We ran HSE06 with spin-orbit coupling where it matters, at 300 K on monoclinic thallium gallium telluride (space group C2/c) (carriers: holes) and found that its density of states effective mass of holes calculated with the HSE06 hybrid functional is 0.32 mₑ.